DFT results

compound & space group & theory & zz component of the Zr electric-field-gradient tensor in its principal axis system [×10²¹ V/m²] & EFG asymmetry parameter η at the Zr site & abs(C$_Q$) for Zr [MHz] & max. NQR freq. (Zr) [MHz] & zz component of the S electric-field-gradient tensor in its principal axis system [×10²¹ V/m²] & EFG asymmetry parameter η at the S site \\
\hline
Cu$_2$ZrSe$_2$S & C2/m & r²SCAN & -4.63 & 0.32 & 19.7 & 5.80 & -4.93 & 0.59 \\